Crystal & Symmetry & System & Functional & Result \\
\hline
Si$_4$Ge$_3$Sn & Cm & -3% biaxial strain in the (001) plane, other dimensions held & DFT-PBEsol & lowest optical phonon at the zone centre (negative if imaginary) -41.77 cm⁻¹ \\
Nb$_3$Mo & Fm$\bar{3}$m & - & PET-MAD-S 1.6 (machine-learned potential) & lowest optical phonon at the zone centre (negative if imaginary) 160.4 cm⁻¹ \\
TiNiGa & P$\bar{6}$2m & +0.5% biaxial strain in the (10-10) plane & MACE-MPA-0 (machine-learned potential) & lowest optical phonon at the zone centre (negative if imaginary) 114.5 cm⁻¹ \\
HfNiCuAl & F$\bar{4}$3m & - & DFT (r2SCAN) & lowest optical phonon at the zone centre (negative if imaginary) 129.2 cm⁻¹ \\
SbN9 & R-3 & at 6 GPa & PET-OMat-S+D3(BJ) (machine-learned potential) & lowest optical phonon at the zone centre (negative if imaginary) 63.91 cm⁻¹ \\
orthorhombic LaYO$_3$ & - & - & DFT-PBEsol & lowest optical phonon at the zone centre (negative if imaginary) 61.66 cm⁻¹; mean electronic relative permittivity 4.654; long-wavelength refractive index (mean over directions) 2.157 \\
Hf5Si & R32 & - & hybrid DFT (HSE06) & lowest optical phonon at the zone centre (negative if imaginary) 33.69 cm⁻¹ \\
MgHg$_2$ZnTe$_4$ & P$\bar{4}$m2 & - & DFT-PBEsol & lowest optical phonon at the zone centre (negative if imaginary) 23.36 cm⁻¹ \\
MgBeGe$_2$As$_4$ & I$\bar{4}$ & - & DFT (r2SCAN) & lowest optical phonon at the zone centre (negative if imaginary) 87.42 cm⁻¹ \\
Y2ScAlS6 & #146 & - & DFT-PBEsol & lowest optical phonon at the zone centre (negative if imaginary) 95.27 cm⁻¹; mean electronic relative permittivity 7.521; long-wavelength refractive index (mean over directions) 2.743; birefringence (extraordinary less ordinary index) 0.005 \\
MoVTe$_4$ & P$\bar{6}$m2 & -3% uniaxial strain along [1-100] & r2SCAN+rVV10 & lowest optical phonon at the zone centre (negative if imaginary) 22.15 cm⁻¹ \\
ZnPbF6 & R-3 & - & PBE0+SOC & lowest optical phonon at the zone centre (negative if imaginary) 91.20 cm⁻¹ \\
RbTl$_2$InBr$_4$ & P2/m & - & DFT-PBEsol & lowest optical phonon at the zone centre (negative if imaginary) 14.93 cm⁻¹; mean electronic relative permittivity 4.734; long-wavelength refractive index (mean over directions) 2.176 \\
In$_3$Al$_2$P$_2$As$_3$ & Imm2 & +3% shear strain between [100] and [001] & hybrid DFT (HSE06) & lowest optical phonon at the zone centre (negative if imaginary) 49.86 cm⁻¹ \\
CaMgZn$_2$Al & I$\bar{4}$m2 & -0.75% biaxial strain in the (001) plane & DFT-PBEsol & lowest optical phonon at the zone centre (negative if imaginary) 106.5 cm⁻¹ \\
La$_2$BiO$_2$ & I4/mmm & - & DFT (r2SCAN) & lowest optical phonon at the zone centre (negative if imaginary) 59.33 cm⁻¹ \\
CdHg$_3$ZnS$_5$ & R3m & at 2 GPa & Stillinger-Weber (force field) & lowest optical phonon at the zone centre (negative if imaginary) 36.02 cm⁻¹ \\
Sr$_3$Al$_2$SnGe & Imm2 & - & DFT-PBEsol & lowest optical phonon at the zone centre (negative if imaginary) 56.07 cm⁻¹ \\
Ga$_2$Al$_2$PSb$_3$ & Amm2 & - & DFT (r2SCAN) & lowest optical phonon at the zone centre (negative if imaginary) 48.50 cm⁻¹; mean lattice thermal conductivity at 300 K 20.96 W/(m K); mean lattice thermal conductivity at 300 K with a single isotope of each element 21.46 W/(m K) \\
CoAuSn & I4/mmm & - & DFT (r2SCAN) & lowest optical phonon at the zone centre (negative if imaginary) 71.90 cm⁻¹ \\
Hf$_5$S$_3$Se$_5$Te$_2$ & P3m1 & - & rVV10 & lowest optical phonon at the zone centre (negative if imaginary) 12.15 cm⁻¹ \\
RbBaSrO$_6$Br & R3m & - & DFT-PBEsol & lowest optical phonon at the zone centre (negative if imaginary) 85.00 cm⁻¹ \\
V4ZnC2S & P-6m2 & - & DFT-PBEsol & lowest optical phonon at the zone centre (negative if imaginary) 105.0 cm⁻¹ \\
ZrZnInAl & Pmmm & - & DFT-PBEsol & lowest optical phonon at the zone centre (negative if imaginary) 123.9 cm⁻¹; electron-phonon coupling constant λ 0.178; electrons' mean free path at 300 K 21.65 nm \\
MoPt$_5$ & Cmmm & on the lattice of FePt5 & DFT (r2SCAN) & lowest optical phonon at the zone centre (negative if imaginary) 100.1 cm⁻¹ \\
Ir$_2$PdGa$_3$ & P4/mmm & +4.5% shear strain between [100] and [001] & MACE-MPA-0 (machine-learned potential) & lowest optical phonon at the zone centre (negative if imaginary) 24.02 cm⁻¹ \\
CdGeTeO6 & P312 & - & hybrid DFT (HSE06) & lowest optical phonon at the zone centre (negative if imaginary) 122.2 cm⁻¹ \\
LaSeCl & Pmmn & - & r2SCAN+D3(BJ) & lowest optical phonon at the zone centre (negative if imaginary) -36.91 cm⁻¹ \\
HfTaSnSe$_6$ & P3m1 & - & rVV10 & lowest optical phonon at the zone centre (negative if imaginary) 18.16 cm⁻¹ \\
NaLiZnS$_2$ & P3m1 & - & DFT-PBEsol & lowest optical phonon at the zone centre (negative if imaginary) 106.0 cm⁻¹; mean electronic relative permittivity 4.854; long-wavelength refractive index (mean over directions) 2.203 \\
TaNb2C2 & R-3m & - & DFT-PBEsol & lowest optical phonon at the zone centre (negative if imaginary) 134.6 cm⁻¹; resistivity from phonons at 300 K (in the basal plane) 18.91 μΩ cm; resistivity from phonons at 300 K (along c) 11.95 μΩ cm; electron-phonon coupling constant λ 0.384; electrons' mean free path at 300 K 8.426 nm \\
OsPt5 & Cmmm & - & MACE-MPA-0 (machine-learned potential) & lowest optical phonon at the zone centre (negative if imaginary) 94.82 cm⁻¹ \\